DFT results

When RbMnHP3O10 (C2/c) is calculated with r2SCAN+U, the cell volume per atom is 13.8 Å³/atom.
When triclinic lithium ditungstate (P-1) is calculated with r2SCAN, the shear modulus G is 30 GPa and the E is 77 GPa.
When monoclinic Rb2ScSi4O10F (P2_1/m) is calculated with r2SCAN shifted to the HSE06 gap, the direct optical absorption onset E_onset at 1 μm⁻¹ is 7.28 eV, the calculated optical absorption onset relative to Eg is 0.41 eV, the direct optical absorption onset E_onset at 10 μm⁻¹ is 7.55 eV, the α_direct at λ = 589 nm is 0.00 per μm and the limiting efficiency of a 0.5-micrometre-thick solar cell based on the direct absorption spectrum is 0.0 %.
We ran HSE06 on F-43m CdS(110) on P-4m2 InGaAs2(100) [zincblende (110)] (remark: not checked against measurements) and found that its valence band offset of CdS with respect to InGaAs2 is -1.42 eV and its conduction band offset of CdS with respect to InGaAs2 is 0.10 eV.
When tetragonal Ru2AgNi (P4mm) is calculated with PBEsol, the softest optical mode frequency at q = 0 (negative if unstable) is 105.0 cm-1, the ab-plane electron-phonon resistivity at 300 K is 12.74 μΩ cm, the ρc (phonon-limited, 300 K) is 21.73 μΩ cm, the EPC constant λ is 0.477 and the average distance an electron travels between collisions at 300 K is 5.814 nm.
When triclinic C12H10N2S6 (P-1) is calculated with r2SCAN+rVV10, the calculated energy band gap is 0.67 eV.
When Rb4P2O7 (P63/mmc) is calculated with r2SCAN, the electric field gradient (EFG) Vzz at phosphorus nuclei is 7.42 ×10²¹ V/m² and the phosphorus electric field gradient (EFG) asymmetry parameter is 0.00.
When bcc Li(110) grown on tetragonal MnIr(112), coincidence cell 3 is calculated with r2SCAN+rVV10, the work of interfacial separation is 2.48 J m-2, the closest atomic contact across the interface is 2.53 angstrom and the work function difference (Li minus MnIr) is -1.17 eV.
When an Al-on-Zn substitution (Al_Zn) in tetragonal Y2Ni3ZnGe4 (P-4m2) (1 of 4 replaced) is calculated with LDA, the mean density of states in a window of roughly ±0.4 eV centred on EF is 0.408 states/eV per atom.
When tetragonal CrPt6Sb (P4/mmm) is calculated with r2SCAN, the K0 is 220 GPa.
When rhombohedral Rb4La3AcSe8 (R-3m) is calculated with r2SCAN+rVV10, the occupation n_5f per Ac atom is 0.5, the VBM-referenced center of mass of the occupied Ac 5f partial DOS is -1.91 eV, the occupation n_4p per Se atom is 4.9 and the VBM-referenced center of mass of the occupied Se 4p partial DOS is -0.98 eV.
We ran r2SCAN+rVV10 on rhombohedral thallium bismuth sulfide (R-3m) and found that its avg. Bader charge (Tl) is 0.61 e, its avg. Bader charge (Bi) is 1.35 e and its avg. Bader charge (S) is -0.98 e.
When monoclinic Pd3AuSn (C2/c) is calculated with r2SCAN, the lightness in the CIE L*a*b* color space is 79, the a* is 0.00, the CIELAB b* is 8 and the C* is 8.
We ran r2SCAN+rVV10 on Sc3InS6 (R3) and found that its calculated energy band gap is 1.77 eV.
We ran r2SCAN on orthorhombic NaBa2Cu3O6 (Fmmm) and found that its splitting between the top valence band and the next same-spin band is 0.00 eV.
When Ge vacancy in ZnBeGe2N4 (I-4) (site 2d at 0 0.5 0.75, in equilibrium with the phases into which the crystal would decompose) is calculated with r2SCAN with HSE06 band edges (remark: further charges may be stable), the formation energy in the +4 charge state with the Fermi level at the valence band maximum is 3.51 eV, the formation energy in the +3 charge state with the Fermi level at the valence band maximum is 3.80 eV, the formation energy in the +2 charge state with the Fermi level at the valence band maximum is 4.19 eV, the formation energy in the +1 charge state with the Fermi level at the valence band maximum is 5.39 eV, the formation energy in the 0 charge state with the Fermi level at the valence band maximum is 7.17 eV and the formation energy in the -1 charge state with the Fermi level at the valence band maximum is 9.16 eV.